Simulation summary

crystal & space group & functional & DOS(EF) [per eV per atom] \\
\hline
intermetallic Hf₅Rh₆Pd & Immm & r²SCAN & 0.45 \\
intermetallic NiCu₅Ga₂ & P4/mmm & r²SCAN & 0.37 \\
ditantalum boride & I4/mcm & r²SCAN & 0.44 \\
barium zinc germanide Ba₄Zn₃Ge & Pmm2 & r²SCAN & 0.71 \\